Calculated properties

| Compound | Symmetry | Theory | Result |
|---|---|---|---|
| tetragonal ZrTi2N3 | P4/nmm | mBEEF | unit cell volume (Z = 2) 124.9 Å³ |
| monoclinic Ta2H | C2/m | PBE | unit cell volume 77.23 Å³; number of atoms in the cell 6 |
| orthorhombic Ca6SiN2Se | Imm2 | HSE06 | unit cell volume (20 atoms) 433.4 Å³ |
| cubic Mg3Ni20P6 | Fm-3m | PBE | unit cell volume 1362 Å³; number of atoms in the cell 116 |
| rhombohedral ordered Hg0.4Mg0.6S0.6Te0.4 | R3m | MACE-MPA-0 (machine-learned potential) | unit cell volume (hexagonal axes) 870.0 Å³; number of atoms in the cell 30 |
| tetragonal SrCuF4 | I4/mcm | r²SCAN | unit cell volume 339.4 Å³; number of formula units Z 4 |
| rhombohedral Cd3Al2S5Se | R3 | HSE06 | unit cell volume (hexagonal axes) 824.5 Å³; number of formula units Z 3; volume per atom 24.99 Å³ |
| NiZn2In | P63/mmc | PBEsol | unit cell volume 122.4 Å³; number of formula units Z 2 |
| cubic Pb2FeBiO6 | Fm-3m | MACE-MPA-0 (machine-learned potential) | unit cell volume 564.4 Å³; number of atoms in the cell 40; volume per atom 14.11 Å³ |
| W4C3Si5 | Cm | PBE | unit cell volume (24 atoms) 297.0 Å³ |
| tetragonal Mn2Co4SnPb | P4/mmm | PET-OMat-S (machine-learned potential) | unit cell volume 110.2 Å³; number of atoms in the cell 8; volume per atom 13.77 Å³ |
| tetragonal ordered Ta0.5Nb0.5Te4 | P422 | RPBE | unit cell volume (10 atoms) 317.1 Å³; volume per atom 31.71 Å³ |
| monoclinic CdNiV3O10 | C2/m | PBE+U | unit cell volume (60 atoms) 789.0 Å³ |
| hexagonal AgVS2 | P63/mmc | r²SCAN | unit cell volume 139.8 Å³; number of atoms in the cell 8; volume per atom 17.47 Å³ |
| LiRuSn4 | I4/mcm | r2SCAN+rVV10 | unit cell volume 489.8 Å³; number of atoms in the cell 24 |
| trigonal YInAlN3 | P3m1 | PBE | unit cell volume 72.50 Å³; number of atoms in the cell 6 |
| orthorhombic BeHgCdTe3 | Imm2 | r²SCAN | unit cell volume 368.8 Å³; number of formula units Z 2; volume per atom 30.73 Å³ |
| Zn2Hg4Se5Te | P3m1 | SG4 | unit cell volume 331.3 Å³; number of atoms in the cell 12 |
| triclinic SrMgCo(PO4)2 | P-1 | r2SCAN+U | unit cell volume 306.3 Å³; number of atoms in the cell 26 |
| orthorhombic HfIn5 | Cmmm | vdW-DF3-opt2 | unit cell volume (12 atoms) 285.4 Å³ |
| triclinic K2FeBr4 | P-1 | r2SCAN+U | unit cell volume 479.1 Å³; number of atoms in the cell 14; volume per atom 34.22 Å³ |
| LiCaAs | Pnma | vdW-DF-cx | unit cell volume (12 atoms) 242.2 Å³ |
| tetragonal Na2NiSnTe4 | I-4 | HISS+SOC | unit cell volume 493.5 Å³; number of atoms in the cell 16 |
| Heusler Ru2TiSn | - | r²SCAN | unit cell volume 244.5 Å³; number of atoms in the cell 16 |
| orthorhombic Ta3CN2 | Amm2 | PBEsol | unit cell volume 137.8 Å³; number of formula units Z 2 |
| orthorhombic Sc2Mo3O12 | - | r²SCAN | unit cell volume 1236 Å³; number of formula units Z 4; volume per atom 18.17 Å³ |
| rhombohedral ordered InTe0.25Se0.25S0.5 | R3m | SevenNet-0+D3(BJ) (machine-learned potential) | unit cell volume (hexagonal axes, 24 atoms) 685.8 Å³ |
| orthorhombic WMoN2 | Amm2 | PBEsol | unit cell volume 322.0 Å³; number of formula units Z 8 |
| monoclinic PbSi4O9 | C2 | SG4 | unit cell volume (28 atoms) 311.4 Å³ |
| LaCoGe3 | I4mm | RPBE | unit cell volume 194.0 Å³; number of atoms in the cell 10; volume per atom 19.40 Å³ |
| rhombohedral SrPtAl2 | R-3m | PBEsol | unit cell volume (hexagonal axes) 269.5 Å³; number of formula units Z 3 |
| tetragonal NbW | P4/mmm | AM05 | unit cell volume 33.76 Å³; number of formula units Z 1; volume per atom 16.88 Å³ |